First-principles data

[r²SCAN+U] trigonal CrBaAsO₆ (space group P312, no. 149): energy above hull = 120 meV/atom, density = 4.89 g/cm³
[r2SCAN] InS (space group R-3m): energy above hull = 107 meV/atom, cohesive energy = 3.28 eV/atom, density = 5.13 g/cm³; vs observed: InS (Pnnm): density = 5.18 g/cm³